r2SCAN gives Zr₄In₂CO [P3̄m1] a V/N of 18 A^3/atom.